compound & symmetry & functional & r2SCAN+U frequency of the lowest zone-center optical mode (imaginary reported as negative) [cm⁻¹] & highest zone-centre mode frequency from r²SCAN+U, neglecting LO–TO splitting [cm⁻¹] & min ωph(q) over cell-doubling q (r2SCAN+U, < 0 if imaginary) [cm⁻¹] & largest imaginary phonon frequency (r2SCAN+U, reported as negative, 0 if none) [cm⁻¹] & maximum phonon frequency ω_max calculated with r²SCAN+U [cm⁻¹] & average vibrational frequency from r2SCAN with a Hubbard U correction [cm⁻¹] \\
\hline
MnTaOF5·4H2O & P21 & harmonic phonons (r²SCAN+U+rVV10, with PBEsol+U's Born charges) & 37 & 3722 & 27 & 0 & 3724 & 861 \\